DFT results

* Ag2Au8Al (space group C2/m): DFT (r2SCAN) elastic constant C11 175 GPa, elastic constant C12 133 GPa, elastic constant C13 112 GPa, elastic constant C22 154 GPa, elastic constant C23 128 GPa, elastic constant C33 194 GPa
* Ba2MgZn3Sn4 (space group P-4m2): DFT (r2SCAN) elastic constant C11 79.4 GPa, elastic constant C12 37.6 GPa, elastic constant C13 27.8 GPa, elastic constant C33 89.8 GPa, elastic constant C44 36.7 GPa, elastic constant C66 31.3 GPa
* SrFeIrO5 (space group P-1): r2SCAN+U elastic constant C24 24.9 GPa, elastic constant C25 19.2 GPa, elastic constant C26 -16.9 GPa, elastic constant C34 -25.9 GPa, elastic constant C35 6.9 GPa, elastic constant C36 -15.2 GPa
* YZr5In6 (space group Immm): DFT (r2SCAN) elastic constant C44 76.6 GPa, elastic constant C55 46.7 GPa, elastic constant C66 76.9 GPa